Calculated properties

| formula | symmetry | method | result |
|---|---|---|---|
| Cu2GeTe3 | #8 | HSE | unit-cell volume (Z = 2) 324.9 Å³; volume per atom 27.07 Å³ |
| YbCuBi | P63mc | r²SCAN | conventional cell volume (Z = 2) 138.7 Å³ |
| C7H8Cl2O4 | #5 | r2SCAN+D3(BJ) | conventional cell volume (Z = 4) 937.0 Å³ |
| LiMgPO4 | #62 | B3LYP | conventional cell volume (28 atoms) 285.6 Å³ |